Simulation summary

In₂VBr₄ (Pbam) by r²SCAN+U+rVV10 => other spins edge below the valence band top 0.60 eV, other spins edge above the conduction band bottom 0.07 eV
Rb₃Np₃ZrSe₈ (R3̄m) by r²SCAN+rVV10 => other spins edge below the valence band top 1.53 eV, other spins edge above the conduction band bottom 0.31 eV
C₂₆H₂₂CuN₈O₁₂ (P1̄) by r²SCAN+rVV10 => other spins edge below the valence band top 0.14 eV, other spins edge above the conduction band bottom 1.13 eV
Tl₂SrPu₃O₁₂ (P1̄) by r²SCAN+U => other spins edge below the valence band top 0.01 eV, other spins edge above the conduction band bottom 0.05 eV
Cs₂Pd₄U₆S₁₇ (P4/mnc) by r2SCAN => other spins edge below the valence band top 0.85 eV, other spins edge above the conduction band bottom 0.39 eV
Li₇AmO₆ (R3) by r2SCAN => other spins edge below the valence band top 0.90 eV, other spins edge above the conduction band bottom 1.89 eV
Na₂In₂IrO₆ (C2/m) by r2SCAN => other spins edge below the valence band top 0.31 eV, other spins edge above the conduction band bottom 1.60 eV
Tl₂Cr₂TeS₆ (C2/m) by r2SCAN => other spins edge below the valence band top 0.70 eV, other spins edge above the conduction band bottom 0.23 eV